r2SCAN+rVV10 gives Y2Bi (Pnma) an energy above hull of 47 meV/atom, a cohesive energy of 4.49 eV/atom, a states at Fermi level of 0.49 per eV per atom, an unenhanced Sommerfeld coefficient of 3.45 mJ/(mol K²), a density of 7.25 g/cm³ and a formation energy with spin-orbit coupling of -0.718 eV/atom. DFT (r2SCAN) predicts that DyNi4As2 (P42/mnm) has an energy above hull of 5 meV/atom, a states at Fermi level of 0.72 per eV per atom, an unenhanced Sommerfeld coefficient of 11.83 mJ/(mol K²) and a density of 9.40 g/cm³.